orthorhombic Cd₂InGaGe₂N₆ (Pna2₁) / r²SCAN / bulk modulus B 164 GPa
anti-K2NiF4-type Ca₄Bi₂O / r2SCAN+rVV10 / bulk modulus B 51 GPa